DFT results

With PBEsol, we obtain for orthorhombic tin selenide (SnSe$_{2}$) (Pbcn) a unit cell volume of 337.0 Å³ and a number of formula units Z of 4.
Calculations on cubic rubidium lithium gallium fluoride (Rb$_{2}$LiGaF$_{6}$) (Fm$\bar{3}$m) with r2SCAN+rVV10 yield a cell volume of 530.4 Å³ and a number of atoms in the cell of 40.
Calculations on hexagonal tantalum molybdenum silicide (TaMoSi) (P$\bar{6}$2m) with HISS yield a unit cell volume (Z = 3) of 134.7 Å³.
With PBEsol, we obtain for orthorhombic Ti$_{3}$VCN$_{3}$ (Pmm2) a unit cell volume (Z = 1) of 73.55 Å³.
Calculations on YTiB4 (P6/mmm) with r2SCAN yield a cell volume (12 atoms) of 122.0 Å³.
Calculations on CuGaO2 (C2) with MACE-MPA-0 (machine-learned potential) (remark: doubtful: a label or description may not fit the structure that was computed) yield a volume of the unit cell (16 atoms) of 195.3 Å³.
Calculations on Sr2Mg2Bi3 (C2/m) with r2SCAN+rVV10 yield a unit cell volume (Z = 4) of 917.3 Å³.
Calculations on monoclinic AgCdGaTe$_{2}$Se (Cc) with HSE06 yield a unit cell volume of 727.5 Å³ and a number of atoms in the cell of 24.
Calculations on hexagonal Ni-Sn compound NiSn (P6$_{3}$/mmc) with PBEsol yield a unit cell volume (Z = 2) of 67.05 Å³ and a volume per atom of 16.76 Å³.
Calculations on rhombohedral rubidium yttrium iodide (Rb$_{3}$YI$_{6}$) (R$\bar{3}$) with PET-MAD-S 1.6 (machine-learned potential) yield a volume of the conventional unit cell (hexagonal axes, Z = 3) of 1541 Å³.
Calculations on tetragonal K$_{5}$AgO$_{2}$Po (P4/mmm) with HISS yield a cell volume of 274.5 Å³ and a number of atoms in the cell of 9.
With r2SCAN, we obtain for tetragonal strontium chromium oxide (SrCrO$_{4}$) (I4$_{1}$/a) a volume of the conventional unit cell (Z = 4) of 331.9 Å³.
With r2SCAN, we obtain for rhombohedral potassium copper antimonide (K$_{3}$Cu$_{3}$Sb$_{2}$) (R$\bar{3}$m) a unit-cell volume (hexagonal axes) of 675.6 Å³ and a number of atoms in the cell of 24.
Calculations on HfTe (P-6m2) with PET-OMAD-S (machine-learned potential) yield a unit-cell volume (2 atoms) of 45.49 Å³ and a volume per atom of 22.74 Å³.
With r2SCAN+rVV10, we obtain for trigonal Si$_{2}$PF$_{11}$ (P3m1) a cell volume V of 214.2 Å³ and a number of formula units Z of 1.
With r2SCAN+U, we obtain for LaMnO3 (Imma) a unit cell volume of 241.6 Å³ and a number of formula units Z of 4.